r2SCAN+U+rVV10 gives HoCrBr6 in C2, monoclinic an electron effective mass along an axis tilted 7 degrees from [101] of 1.4 m_e, an electron effective mass along the b axis of 4.8 m_e and an electron effective mass along an axis tilted 6 degrees from [10−1] of 20 m_e.
r2SCAN meta-GGA gives LaNiSb2 in P4/nmm, tetragonal a mean E_vac for a set of vacancies of 0.86 eV.
r2SCAN meta-GGA predicts that RhIn3 in Cmcm, orthorhombic has a number of 4d electrons per rhodium atom in filled states of 8.5, a centroid of the occupied Rh 4d PDOS (EF = 0) of -2.42 eV, a number of 5s electrons per indium atom in filled states of 1.1, a centroid of the occupied In 5s PDOS (EF = 0) of -5.57 eV, a number of 5p electrons per indium atom in filled states of 1.9 and a centroid of the occupied In 5p PDOS (EF = 0) of -3.65 eV.
r2SCAN+U gives Li2MgFeO4 in C2221, orthorhombic an incompressibility of 121 GPa.
r2SCAN+rVV10 gives Lu6WO12 in R-3, rhombohedral a highest AO figure of merit for longitudinal acoustic waves of 1.28 10⁻¹⁵ s³/kg, a maximum Brillouin figure of merit n⁷p²/(ρv) of 75.0 10⁻⁹ m² s/kg, an orientation-averaged dn/dp of 2.13 10⁻³ per GPa and a maximum stress-optic coefficient of 5.71 per TPa.
r2SCAN meta-GGA gives Sr2GaSn2 in C2/m a CIELAB lightness of 76, a CIELAB a* of -1, a color parameter b* of -5 and a C* of 5.
r2SCAN with HSE06 band edges gives a Ta vacancy in B-tantala a ZPL energy for electron capture by the -1 charge state of 2.49 eV and a lattice reorganization energy λ (e⁻ capture, initial q = -1) of 2.25 eV.
r2SCAN meta-GGA gives Mg2Ag3In in Cmmm, orthorhombic an interband imaginary permittivity ε″ at 3 eV of 8.0 and an interband imaginary permittivity ε″ at 5 eV of 1.8.
r2SCAN+D3(BJ)-ATM gives VNO2F6 in Cmmm, orthorhombic (at 2 GPa) an atomic volume of 11.4 Å³ per atom.
HSE06 hybrid DFT gives La4PtSi3 in Pmm2, orthorhombic a computed band gap of 0.00 eV.
r2SCAN + SOC predicts that Ag2SnSe3 in Imm2, orthorhombic (remark: The undoped crystal's own electrons and holes change the coefficient by 10 μV/K or more up to 10²⁰ per cm³ at 300 K, up to 10²⁰ at 600 K and up to 10²⁰ at 900 K, and the second set's often at heavier doping and lower temperature too. Those values, of which some even have their sign reversed, hang on the overlap, and on giving electrons and holes the same relaxation time. r2SCAN can close a real gap) has a Seebeck coefficient α at 300 K without doping of 1 uV/K, a Seebeck coefficient α at 600 K without doping of -19 uV/K and a Seebeck coefficient α at 900 K without doping of -35 uV/K.
DFT-LDA gives CdMg2O3 in P-3m1, trigonal an atomic volume of 10.2 Å³ per atom.
HSE06 + SOC predicts that valence-band holes in SrTiO3 (STO) in P4mm, tetragonal has a highest power factor normalised by the relaxation time at 300 K of 30 ×10¹⁰ W/(m K² s), a highest power factor normalised by the relaxation time at 600 K of 65 ×10¹⁰ W/(m K² s) and a highest power factor normalised by the relaxation time at 900 K of 91 ×10¹⁰ W/(m K² s).
G0W0 from r2SCAN gives CsTe4 in P21/c, monoclinic a computed QP gap at the G0W0 level of 1.03 eV.
r2SCAN+U predicts that BiCuCr2O8 in I-4m2 has a Cr–O nearest-neighbor distance of 1.64 Å, a Cu–O nearest-neighbor distance of 2.26 Å and a Bi–O nearest-neighbor distance of 2.29 Å.
HSE06+D3(BJ) predicts that HgVS2 in Pmc21, orthorhombic (spins ferromagnetic) (remark: doubtful: it includes the strain energy of another functional's geometry) has an enthalpy of formation of -0.85 eV/atom.
r2SCAN meta-GGA gives V4BC2 in Cmcm, orthorhombic a second-order elastic constant C11 of 497 GPa, a second-order elastic constant C12 of 177 GPa, a second-order elastic constant C13 of 147 GPa, a second-order elastic constant C22 of 426 GPa, a second-order elastic constant C23 of 208 GPa and a second-order elastic constant C33 of 482 GPa.
r2SCAN+rVV10 predicts that AuPClF3 in Pnma, orthorhombic has a second-order elastic constant C11 of 26.4 GPa, a second-order elastic constant C12 of 14.4 GPa, a second-order elastic constant C13 of 6.5 GPa, a second-order elastic constant C22 of 23.5 GPa, a second-order elastic constant C23 of 8.2 GPa and a second-order elastic constant C33 of 28.9 GPa.
r2SCAN meta-GGA gives Pd8CuAl2 in C2/m, monoclinic a second-order elastic constant C11 of 260 GPa, a second-order elastic constant C12 of 142 GPa, a second-order elastic constant C13 of 113 GPa, a second-order elastic constant C22 of 224 GPa, a second-order elastic constant C23 of 149 GPa and a second-order elastic constant C33 of 259 GPa.
r2SCAN+rVV10 gives CoAl(110) on top of ZrN(001) (rock salt structure) a work of separation of 2.87 J/m², a work of adhesion (capped at twice the metal surface energy) of 2.87 J/m², a wetting angle of 85.7 ° and an equilibrium interface separation deq of 2.28 Å.
Experimentally, Sc2Se3 (Fddd) has a band gap of 2.13 eV. HSE06 hybrid DFT gives Sc2Se3 in Fddd a computed direct band gap of 1.47 eV and a computed energy gap including spin-orbit interaction of 1.30 eV.
r2SCAN meta-GGA gives Sc2HfTe4 in Cmmm a lowest zone-centre optic mode frequency (negative when imaginary) of 38.54 1/cm.
r2SCAN meta-GGA gives BaNpTiO6 in P-31c, trigonal an electron density-of-states effective mass of 14 m_e, a conduction band effective density of states Nc at 300 K of 1.3e+21 cm^-3, an energy difference from the first conduction band to the next with the same spin of 0.00 eV, a ΔE from CBM to opposite-spin CBM of 0.15 eV, a hole density-of-states effective mass of 13 m_e and a Nv at 300 K of 1.2e+21 cm^-3.
r2SCAN meta-GGA predicts that Hf2TiNiPd3As4 in Pm, monoclinic has an atomic volume of 16.9 Å³ per atom.